DFT results

M'-thulium orthotantalate(001) surface, outermost layer a half layer of O, subsurface a half layer of O and O, from the bulk band edges; HSE06 (remark: 4f levels left out); E_vac − E_VBM: 8.84 eV
Y3Ni4Zn7 in C2/m, monoclinic; r²SCAN; Y 4d contribution to N(E_F) in states per eV per Y atom: 0.79; Ni 3d contribution to N(E_F) in states per eV per Ni atom: 0.47; Zn 3d contribution to N(E_F) in states per eV per Zn atom: 0.009
IrBiP in P2_1/c, monoclinic; r2SCAN with spin–orbit coupling (remark: The undoped crystal's own electrons and holes change the coefficient by 10 μV/K or more up to 10¹⁸ per cm³ at 300 K, up to 10¹⁹ at 600 K and up to 10²⁰ at 900 K, and the second set's often at heavier doping and lower temperature too. Those values, of which some even have their sign reversed, hang on the gap, and on giving electrons and holes the same relaxation time. r2SCAN usually makes a gap too narrow. HSE06 gives these bands a gap of 0.44 eV); σ_3/τ (undoped, 300 K): 0.019 ×10¹⁸ per Ω m s; σ_3/τ (undoped, 600 K): 0.57 ×10¹⁸ per Ω m s; σ_3/τ (undoped, 900 K): 2.3 ×10¹⁸ per Ω m s
Al5P3S3 in Pmm2, orthorhombic, hole-type charge carriers; r2SCAN with spin–orbit coupling; thermopower S with 1e+18 carriers/cm³ at 600 K: 686 μV K⁻¹; thermopower S with 1e+19 carriers/cm³ at 600 K: 488 μV K⁻¹; thermopower S with 1e+20 carriers/cm³ at 600 K: 289 μV K⁻¹; thermopower S with 1e+21 carriers/cm³ at 600 K: 83 μV K⁻¹
TiAl3(112)/zinc-blende BN(110); r2SCAN+rVV10 with HSE06 band edges (remark: this method failed a lab check: a barrier's change between two metals on one substrate); n-type Schottky barrier height: 2.82 eV; p-type Schottky barrier height: 2.98 eV
Rb2Sc2In2O7 in P-31m, trigonal; r²SCAN; size of the Sc NMR quadrupolar coupling C_Q: 5.63 MHz; position of the highest-frequency peak in the scandium NQR spectrum: 1.21 MHz; indium electric field gradient (V_zz): 3.79 ×10²¹ V/m²; EFG asymmetry (In): 0.00; size of the In NMR quadrupolar coupling C_Q: 70.7 MHz; position of the highest-frequency peak in the indium NQR spectrum: 11.8 MHz
ZrO2(−111) (baddeleyite structure) covered by Au(111); r2SCAN+rVV10 with HSE06 band edges; n-type Schottky barrier height: 1.96 eV; vs measured: Au on ZrO2: Schottky barrier for electrons 3.5 eV (ALD film on (100) Si, internal photoemission)
Ba4SiP4 in P-43n; r2SCAN+rVV10; band gap pressure coefficient: -17.6 meV/GPa; calculated band gap volume deformation potential: 0.80 eV; calculated logarithmic volume derivative of the minimum direct bandgap: 0.80 eV; bulk modulus: 45.4 GPa
RbCdGaF6 in Imma; r2SCAN shifted to the HSE06 gap; static refractive index n(0): 1.46; ε_inf: 2.12; RI at 589 nm: 1.46; birefringence Δn at long wavelengths: 0.005; birefringence at 589 nm: 0.005; constringence: 84
Cd2SeTe(001)–Dy interface; r2SCAN with HSE06 band edges (remark: this method failed a lab check: a barrier's change between two contacts on one III–V crystal; this method failed a lab check: a barrier's change between two nitrides or other such compounds on Si or Ge; 4f levels left out); n-type Schottky barrier height: -0.31 eV; p-type Schottky barrier height: 1.40 eV
SrZnIn2 in Cmcm; r²SCAN; ω_p: 4.99 eV; root-mean-square Fermi velocity: 8.19 ×10⁵ m/s; interconnect figure of merit ρλ: 16.9 ×10⁻¹⁶ Ω m²; smallest intraband plasma frequency: 3.43 eV; maximum Drude plasma frequency: 5.90 eV; product of bulk resistivity and mean free path (ρ_0λ) along the optimal axis: 12.4 ×10⁻¹⁶ Ω m²
BeGeAsP in I2_12_12_1, orthorhombic, electron transport; r2SCAN with spin–orbit coupling (remark: The undoped crystal's own electrons and holes change the coefficient by 10 μV/K or more up to 10¹⁸ per cm³ at 900 K, and the second set's often at heavier doping and lower temperature too. Those values hang on the gap, and on giving electrons and holes the same relaxation time. r2SCAN usually makes a gap too narrow. HSE06 gives these bands a gap of 1.32 eV); thermopower S with 1e+18 carriers/cm³ at room temperature: -424 μV K⁻¹; thermopower S with 1e+19 carriers/cm³ at room temperature: -236 μV K⁻¹; thermopower S with 1e+20 carriers/cm³ at room temperature: -94 μV K⁻¹; thermopower S with 1e+21 carriers/cm³ at room temperature: -36 μV K⁻¹
Rb2NaInI4 in P2/m, monoclinic; LDA (remark: doubtful); orientationally averaged effective hole mass (harmonic average): 1.026 m₀
Y2IrCu in Fm-3m, cubic; r²SCAN; intensity reflection coefficient at 450 nm: 40 %; intensity reflection coefficient at 550 nm: 36 %; intensity reflection coefficient at 633 nm: 46 %; intensity reflection coefficient at 650 nm: 47 %
RbYbF3 in Pm-3m, cubic; r²SCAN; density of electronic states at ε_F: 0.66 per eV per atom
B2 HfCo; BLYP; spin magnetic moment of Hf: 0.04 μ_B; spin magnetic moment of Co: 1.03 μ_B
Y2RuAl in P4/mmm, tetragonal; r²SCAN; yttrium electric field gradient (V_zz): 0.93 ×10²¹ V/m²; EFG asymmetry (Y): 0.00; ruthenium electric field gradient (V_zz): 2.91 ×10²¹ V/m²; EFG asymmetry (Ru): 0.00; size of the Ru NMR quadrupolar coupling C_Q: 32.3 MHz; position of the highest-frequency peak in the ruthenium NQR spectrum: 9.70 MHz
ferrous orthotitanate (Fe2TiO4) in C2/c, monoclinic, at T = 300 K; r2SCAN+U; 100 × F_cubic/F_harmonic at classical thermal displacements: 18; four-phonon percentage of the total scattering rate of heat-carrying phonons: 10; percentage contribution of tunneling to thermal conductivity: 22
strontium magnesium tungstate (Sr2MgWO6) in I4/m, tetragonal, neodymium substitutional on strontium, in the growth regime where the defect forms most readily; r2SCAN with HSE06 band edges (remark: further charges may be stable); formation energy E_f of the defect with charge +1 for a Fermi level at the top of the valence band: -3.40 eV; formation energy E_f of the defect with charge 0 for a Fermi level at the top of the valence band: 0.29 eV
HfNbGeC in P-3m1, trigonal; r²SCAN; density of electronic states at ε_F: 0.35 per eV per atom
Sn27.4Ga4.6Zn3.2O64.9 glass; r2SCAN with HSE06's shift (remark: a learned potential made the glass); refractive index at a wavelength of 633 nm: 2.070
Li2ZnGaAlS5 in P2_1, monoclinic, phosphorus substitutional on sulfur; r2SCAN+rVV10, against HSE06's band edges; ionisation energy of the defect's deepest level with respect to the closer band edge: 1.71 eV; donor level below the CBM: 3.65 eV; acceptor level position above E_v: 1.71 eV; classical capture barrier: 1.53 eV; acceptor PL peak energy: 1.84 eV
Ru2AlSn in P4/mmm, tetragonal; WC (remark: doubtful: it includes the strain energy of another functional's geometry); excess enthalpy over a mechanical mixture of Pm-3m RuAl and Pm-3m RuSn: 2.196 meV per atom
Fe2IrPt in P4/mmm, tetragonal; r²SCAN; calculated band gap including spin-orbit coupling: 0.00 eV